Simulation summary

compound; space group; functional; result
Ca2Cu2In; Cmmm; DFT-r2SCAN; "cell volume V 225.3 Å³; number of atoms in the cell 10; volume per atom 22.53 Å³"
AuCl3; P21/c; r²SCAN+rVV10; "volume of the conventional unit cell 410.1 Å³; number of formula units Z 4"
Ag₃Pt; Pm3̄m; DFT-PBEsol; "unit-cell volume 64.41 Å³; number of atoms in the cell 4; volume per atom 16.10 Å³"
CdCrO₃; Pnma; r²SCAN+U; "volume of the unit cell 207.6 Å³; number of atoms in the cell 20"
Pb₂MgWO₆; Fm3̄m; DFT-r2SCAN; "volume of the conventional unit cell 507.3 Å³; number of atoms in the cell 40"
Cu8SiSe6; Pmn21; DFT-HSE06; "cell volume 544.2 Å³; number of atoms in the cell 30"
Te7SCl2; P1; r²SCAN+D4; "unit cell volume 361.0 Å³; number of atoms in the cell 10; volume per atom 36.10 Å³"
AuCu3-type ScIn3; Pm-3m; DFT-PBEsol; "unit cell volume (Z = 1) 88.31 Å³; volume per atom 22.08 Å³"
Cd₃HgSeTe₃; Amm2; DFT (LDA); "conventional cell volume 411.2 Å³; number of formula units Z 2"
K₂Ag₂SnSe₄; P2/c; r²SCAN+rVV10; "volume of the unit cell (Z = 2) 494.5 Å³; volume per atom 27.47 Å³"
CuInTe₂; Pmn2₁; DFT-PBEsol; cell volume V (Z = 2) 237.8 Å³
LaZn₃As₃; R3̄; DFT-r2SCAN; "unit cell volume (hexagonal axes) 954.2 Å³; number of atoms in the cell 42"
W₃Pb; Pm3̄n; SCAN; "unit cell volume 135.5 Å³; number of atoms in the cell 8"
Ga5P3As2; Imm2; DFT-PBEsol; "cell volume V 421.7 Å³; number of atoms in the cell 20"
HfZr₂NbO₈; P4̄m2; DFT-PBE; "unit cell volume 135.4 Å³; number of atoms in the cell 12"
FrLi₃S₂; P3̄m1; DFT-PBEsol; volume of the conventional unit cell (Z = 1) 193.2 Å³
HfF₄; I4/mmm; DFT-PBE; "cell volume (Z = 2) 144.9 Å³; volume per atom 14.49 Å³"
LiTi4CrBi2; I4/mcm; DFT-r2SCAN; "cell volume 604.8 Å³; number of atoms in the cell 32; volume per atom 18.90 Å³"
SrSc₂O₄; Ama2; r²SCAN+SOC; unit-cell volume (28 atoms) 475.8 Å³
HfGa₂Al₃; P4̄m2; DFT-r2SCAN; "unit cell volume 106.5 Å³; number of atoms in the cell 6"
RbKGe₂H₆; Pm; DFT-HSE06; "unit-cell volume 184.3 Å³; number of formula units Z 1; volume per atom 18.43 Å³"
InB₃P₄; P4̄m2; GFN1-xTB (tight binding); volume of the conventional unit cell (8 atoms) 120.2 Å³
ThTiB₄; Cmmm; DFT-PBEsol; "unit-cell volume 267.9 Å³; number of formula units Z 4; volume per atom 11.16 Å³"
AgTaSb2Te6; P-1; r²SCAN+rVV10; volume of the unit cell (Z = 4) 1196 Å³